Computed values

α-copper pyroarsenate
functional: r2SCAN and HSE06
electronic permittivity: 3.37
ionic permittivity: 4.38
refractive index: 1.84
birefringence: 0.145
reflectance below the gap: 0.087
electronic polarisability: 14.6 Å³ per formula unit

Sr$_2$CoTiO$_6$ in Fm-3m, no. 225
functional: HSE06 hybrid DFT
electronic permittivity: 6.82
refractive index: 2.61
birefringence: 0.000
reflectance below the gap: 0.199
electronic polarisability: 17.7 Å³ per formula unit

Na$_2$GeTeO$_6$ in P-31c, no. 163
functional: r2SCAN meta-GGA
electronic permittivity: 3.08
ionic permittivity: 4.57
refractive index: 1.76
birefringence: 0.208
reflectance below the gap: 0.075
electronic polarisability: 11.7 Å³ per formula unit

La$_3$(TeO$_6$)(BO$_3$) in P6$_3$, no. 173
functional: HSE06 hybrid DFT
electronic permittivity: 3.60
refractive index: 1.90
birefringence: 0.011
reflectance below the gap: 0.096
electronic polarisability: 21.8 Å³ per formula unit

Cs2YbCl4 in I4/mmm
functional: HSE06 hybrid DFT
electronic permittivity: 2.59
refractive index: 1.61
birefringence: 0.011
reflectance below the gap: 0.054
electronic polarisability: 20.1 Å³ per formula unit

SrCr2O4 in Pmmn
functional: r2SCAN+U and HSE06
electronic permittivity: 3.94
ionic permittivity: 5.62
refractive index: 1.98
birefringence: 0.190
reflectance below the gap: 0.109
electronic polarisability: 10.4 Å³ per formula unit

Y2ZnNiO6 in R-3
functional: r2SCAN+U
electronic permittivity: 7.37
ionic permittivity: 19.9
refractive index: 2.71
birefringence: 0.020
reflectance below the gap: 0.213
electronic polarisability: 17.4 Å³ per formula unit

Zn$_3$V$_2$TeO$_{10}$ in P2$_1$/c, no. 14
functional: HSE06 hybrid DFT
electronic permittivity: 3.76
refractive index: 1.94
birefringence: 0.143
reflectance below the gap: 0.102
electronic polarisability: 24.8 Å³ per formula unit

(NH4)2In2B2P4O16(OH)2 in P-1
functional: HSE06 hybrid DFT
electronic permittivity: 2.53
refractive index: 1.59
birefringence: 0.018
reflectance below the gap: 0.052
electronic polarisability: 30.3 Å³ per formula unit

orthorhombic calcium chloride in Pnnm, no. 58
functional: r2SCAN and r2SCAN+rVV10
electronic permittivity: 2.71
ionic permittivity: 3.76
refractive index: 1.65
birefringence: 0.025
reflectance below the gap: 0.060
electronic polarisability: 7.11 Å³ per formula unit
experimental value: refractive index 1.52 (at 589 nm, 298 K)

Rb$_3$W$_2$Cl$_9$ in P6$_3$/mmc, no. 194
functional: HSE06 hybrid DFT
electronic permittivity: 3.11
refractive index: 1.76
birefringence: 0.150
reflectance below the gap: 0.076
electronic polarisability: 37.3 Å³ per formula unit

PbZrS$_3$ in Pnma, no. 62
functional: r2SCAN meta-GGA
electronic permittivity: 7.95
ionic permittivity: 18.5
refractive index: 2.82
birefringence: 0.295
reflectance below the gap: 0.227
electronic polarisability: 20.5 Å³ per formula unit

Te$_3$SeO$_8$ in P-1, no. 2
functional: HSE06 hybrid DFT
electronic permittivity: 4.48
refractive index: 2.12
birefringence: 0.115
reflectance below the gap: 0.128
electronic polarisability: 22.4 Å³ per formula unit

VP2O7 in C2/c
functional: r2SCAN+U and HSE06
electronic permittivity: 2.82
ionic permittivity: 2.66
refractive index: 1.68
birefringence: 0.053
reflectance below the gap: 0.064
electronic polarisability: 10.9 Å³ per formula unit

orthorhombic mercuric oxide
functional: HSE06 hybrid DFT
electronic permittivity: 5.15
refractive index: 2.27
birefringence: 0.405
reflectance below the gap: 0.151
electronic polarisability: 4.44 Å³ per formula unit
experimental value: refractive index 2.37 (yellow), size of the birefringence 0.28 (montroydite, at 671 nm, greatest minus least index, Li light)

antipolar orthorhombic zirconia
functional: HSE06 hybrid DFT
electronic permittivity: 4.73
refractive index: 2.18
birefringence: 0.060
reflectance below the gap: 0.137
electronic polarisability: 4.49 Å³ per formula unit
experimental value: ZrO2 (baddeleyite, P21/c): size of the birefringence 0.07 (single crystal, at 589 nm); ZrO2 (phase not stated): refractive index 2.19; ZrO2 (tetragonal, P42/nmc): electronic permittivity 4.9 (average over directions)